According to r²SCAN+rVV10, tetragonal CsPb2Cl5 has a 1D u_rms(Cs) at 0 K of 0.049 Å, a 1D u_rms(Pb) at 0 K of 0.043 Å and a 1D u_rms(Cl) at 0 K of 0.063 Å.
At the DFT (r2SCAN) level, tetragonal ordered CuGa0.5Al0.5S2 (I-42m) shows a 1D u_rms(Cu) at 0 K of 0.052 Å, a 1D u_rms(Ga) at 0 K of 0.043 Å, a 1D u_rms(Al) at 0 K of 0.051 Å and a 1D u_rms(S) at 0 K of 0.049 Å.
At the DFT (r2SCAN) level, orthorhombic Mg6Ge2Si (Immm) shows a 1D u_rms(Mg) at 0 K of 0.060 Å, a 1D u_rms(Ge) at 0 K of 0.042 Å and a 1D u_rms(Si) at 0 K of 0.052 Å.
At the DFT (r2SCAN) level, tetragonal Sr2Cu3O4Cl2 (I4/mmm) shows a 1D u_rms(Sr) at 0 K of 0.043 Å, a 1D u_rms(Cu) at 0 K of 0.042 Å, a 1D u_rms(O) at 0 K of 0.061 Å and a 1D u_rms(Cl) at 0 K of 0.062 Å.
At the DFT (r2SCAN) level, monoclinic copper niobium telluride CuNbTe2 (P2_1/m) shows a 1D u_rms(Cu) at 0 K of 0.047 Å, a 1D u_rms(Nb) at 0 K of 0.037 Å and a 1D u_rms(Te) at 0 K of 0.035 Å.
According to DFT (r2SCAN), zircon-type lutetium orthovanadate (I4_1/amd) has a 1D u_rms(Lu) at 0 K of 0.030 Å, a 1D u_rms(V) at 0 K of 0.036 Å and a 1D u_rms(O) at 0 K of 0.060 Å.
According to DFT (r2SCAN), cubic sodium calcium aluminum fluoride Na2Ca3Al2F14 (I2_13) has a 1D u_rms(Na) at 0 K of 0.076 Å, a 1D u_rms(Ca) at 0 K of 0.047 Å, a 1D u_rms(Al) at 0 K of 0.045 Å and a 1D u_rms(F) at 0 K of 0.063 Å.
According to DFT (r2SCAN), monoclinic Ca4O3F2 (C2/m) has a 1D u_rms(Ca) at 0 K of 0.046 Å, a 1D u_rms(O) at 0 K of 0.058 Å and a 1D u_rms(F) at 0 K of 0.061 Å.
According to DFT (r2SCAN), orthorhombic calcium rhodium oxide CaRh2O4 (Pnma) has a 1D u_rms(Ca) at 0 K of 0.045 Å, a 1D u_rms(Rh) at 0 K of 0.029 Å and a 1D u_rms(O) at 0 K of 0.051 Å.
According to r²SCAN+rVV10, hexagonal lanthanum manganese gallium selenide La3MnGaSe7 (P6_3) has a 1D u_rms(La) at 0 K of 0.038 Å, a 1D u_rms(Mn) at 0 K of 0.051 Å, a 1D u_rms(Ga) at 0 K of 0.044 Å and a 1D u_rms(Se) at 0 K of 0.043 Å.
According to DFT (r2SCAN), alpha-strontium metasilicate (C2/c) has a 1D u_rms(Sr) at 0 K of 0.040 Å, a 1D u_rms(Si) at 0 K of 0.042 Å and a 1D u_rms(O) at 0 K of 0.059 Å.
At the DFT (r2SCAN) level, trigonal silver scandium zirconium sulfide Ag2Sc2ZrS6 (P-31m) shows a 1D u_rms(Ag) at 0 K of 0.058 Å, a 1D u_rms(Sc) at 0 K of 0.047 Å, a 1D u_rms(Zr) at 0 K of 0.041 Å and a 1D u_rms(S) at 0 K of 0.051 Å.
At the DFT (r2SCAN) level, trigonal ordered Mg0.125Cd0.875O (P3m1) shows a 1D u_rms(Mg) at 0 K of 0.052 Å, a 1D u_rms(Cd) at 0 K of 0.043 Å and a 1D u_rms(O) at 0 K of 0.059 Å.
At the DFT (r2SCAN) level, LiSr3SbO6 (R-3c) shows a 1D u_rms(Li) at 0 K of 0.109 Å, a 1D u_rms(Sr) at 0 K of 0.039 Å, a 1D u_rms(Sb) at 0 K of 0.029 Å and a 1D u_rms(O) at 0 K of 0.061 Å.
According to DFT (r2SCAN), beta-tungsten has a 1D u_rms(W) at 0 K of 0.026 Å.
According to r²SCAN+rVV10, C3H6LiO7P (P-1) has a 1D u_rms(Li) at 0 K of 0.085 Å, a 1D u_rms(H) at 0 K of 0.138 Å, a 1D u_rms(C) at 0 K of 0.066 Å, a 1D u_rms(P) at 0 K of 0.048 Å and a 1D u_rms(O) at 0 K of 0.071 Å.